Within DFT (PBEsol), Hg4BeSTe4 (space group Cm) is found to have a cell volume (20 atoms) of 600.9 Å³. Sr2CaRhO6 (space group P21/c) was studied in r2SCAN meta-GGA, where its unit cell volume equals 273.2 Å³ and its number of atoms in the cell equals 20. Within CAM-B3LYP, BaCuSb (space group P-6m2) is found to have a unit-cell volume of 90.18 Å³, a number of formula units Z of 1 and a volume per atom of 30.06 Å³. C4H24F12N12Zr2 (space group P-1) was studied in DFT (PBEsol), where its cell volume V (54 atoms) equals 591.7 Å³. Within DFT (PBEsol), RbKTe5 (space group Cm) is found to have a cell volume of 513.2 Å³ and a number of formula units Z of 2. Within r2SCAN meta-GGA, NbMoSn (space group Cmcm) is found to have a unit cell volume (12 atoms) of 218.4 Å³. RuRhAl2 (space group P4/mmm) was studied in AM05, where its volume of the conventional unit cell equals 52.45 Å³ and its number of formula units Z equals 1. Within RPBE, Pd2MnSn (space group Fm-3m) is found to have a cell volume V of 273.1 Å³ and a number of formula units Z of 4. hexagonal Y2O2S (space group P-3m1) was studied in DFT (PBEsol), where its conventional cell volume (5 atoms) equals 80.07 Å³. YInGaAlP4 (space group Pm) was studied in PET-OMAD-S (machine-learned potential), where its volume of the conventional unit cell equals 190.7 Å³, its number of formula units Z equals 1 and its volume per atom equals 23.84 Å³. Zr2N (space group P42/mnm) was studied in MACE-MPA-0 (machine-learned potential), where its unit cell volume (Z = 2) equals 97.52 Å³ and its volume per atom equals 16.25 Å³. MgCdSnGeO6 (space group R3) was studied in DFT (PBEsol), where its unit-cell volume (hexagonal axes) equals 336.9 Å³ and its number of formula units Z equals 3.